First-principles data

Calculations on Rb₂NiMnCl₆ [R3̄m, #166] with DFT-HSE06 yield a calculated band gap E_g of 3.4 eV. With r2SCAN+rVV10 with HSE06 band edges, we obtain for CuCl(111)A (F4̄3m) on a SnSe₂(0001) (P3̄m1) substrate a VBM of the film relative to the substrate of 0.17 eV and a CBM of the film relative to the substrate of 1.27 eV. Calculations on imiterite (Ag₂HgS₂) with PET-OMAD-S (machine-learned potential) yield a Hill-averaged shear modulus G_H of 14.68 GPa, a Hill-averaged Young's modulus of 40.96 GPa, a Poisson's ratio (Voigt–Reuss–Hill average) of 0.395, a longitudinal sound velocity v_l (polycrystalline) of 3.241 km s⁻¹, an isotropic aggregate V_S of 1.350 km s⁻¹ and a θ_D^el of 168.0 K. Calculations on sulvanite-type Cu₃TaSe₄ (T = 300 K) with DFT-r2SCAN yield a phonon frequency at 50% of cumulative κ_lat (grain size 100 nm) of 39 cm^-1 and a phonon frequency at 90% of cumulative κ_lat (grain size 100 nm) of 71 cm^-1. With DFT-r2SCAN, we obtain for La₃MnAl₃Si₂ [P6̄2m, #189] an average QTAIM atomic volume of La of 22.6 Å^3, an average QTAIM atomic volume of Mn of 20.6 Å^3, an average QTAIM atomic volume of Al of 18.3 Å^3 and an average QTAIM atomic volume of Si of 28.8 Å^3. Calculations on BaCaCuF₇ [P2₁/c, #14] with DFT-r2SCAN yield a B/G ratio of 2.42, a longitudinal sound velocity of 4.55 km s⁻¹, a v_t of 2.35 km s⁻¹, an average elastic wave velocity v_m of 2.63 km s⁻¹, a Debye temperature T_D of 325 K and a lower limit of lattice thermal conductivity of 0.89 W/(m K). With r2SCAN + spin-orbit coupling, we obtain for Sr₃WN₄ [Pmn2₁, #31] an energy separation of the spin-split valence bands of 0.00 meV and a spin splitting of the conduction band of 0.00 meV. With DFT-r2SCAN, we obtain for Y3Si6N11 [P4bm] a peak electromechanical coupling k² of the shear thickness mode of 5.0 %, a largest effective transverse piezoelectric coefficient of a clamped film of 0.41 C/m² and a maximum piezoelectric energy-harvesting figure of merit (FOM) of 1.3 GPa. Calculations on Ga₂Al₂As₃Sb [Cmm2, #35] with GFN1-xTB (tight binding) yield a minimum optical phonon frequency ω_min at the Γ point (imaginary modes negative) of 36.31 cm^-1. With DFT-HSE06, we obtain for BiGaO3 [P21/c] a calculated lowest direct bandgap of 4.39 eV, a bandgap calculated with spin–orbit coupling (SOC) of 4.06 eV and a calculated smallest direct gap including spin–orbit coupling (SOC) of 4.12 eV. Calculations on a-Ge₂₅Ga₁₉Se₄₆Te₁₀ with r2SCAN+rVV10 (remark: a learned potential made the glass; its conductivities tend to be high) yield a κ_min (Cahill-Pohl, 300 K) of 0.36 W/(m K), a Cahill–Pohl κ_min(T → ∞) of 0.36 W/(m K), a longitudinal sound velocity v_l of 2.81 km s⁻¹ and a transverse acoustic velocity of 1.58 km s⁻¹. With DFT-PBEsol, we obtain for Co₂FeGa [P4/mmm, #123] a λ_ep (minority spin) of 0.11 and an electron–phonon transport coupling constant λ_tr for minority-spin carriers of 0.13.